CrScC₂ in P6₃/mmc, hexagonal was studied in r²SCAN, where its log moment slope with log volume equals 3.46 and its hydrostatic bulk modulus equals 189 GPa. Ir₂RhScB₂ in Cmmm, orthorhombic was studied in r²SCAN, where its log moment slope with log volume equals 1.35 and its hydrostatic bulk modulus equals 258 GPa. Within r²SCAN, RuCo₂ScC in P4/mmm, tetragonal is found to have a log moment slope with log volume of 2.79 and a hydrostatic bulk modulus of 203 GPa. MnPO₄F in P1̄, triclinic was studied in r2SCAN+U, where its log moment slope with log volume equals 0.24 and its hydrostatic bulk modulus equals 77.1 GPa. Within r2SCAN+rVV10, Ba₈SbP₄ in C2/m, monoclinic is found to have a log moment slope with log volume of -0.65 and a hydrostatic bulk modulus of 17.5 GPa. Sc₅Si₂S₂ in Cmce, orthorhombic was studied in r²SCAN, where its log moment slope with log volume equals 4.59 and its hydrostatic bulk modulus equals 92.6 GPa. Within r²SCAN, AlMn₆Ta₅ in Immm, orthorhombic is found to have a log moment slope with log volume of 4.31 and a hydrostatic bulk modulus of 230 GPa. GdZn in Pm-3m was studied in r²SCAN, where its log moment slope with log volume equals 0.03 and its hydrostatic bulk modulus equals 61.1 GPa.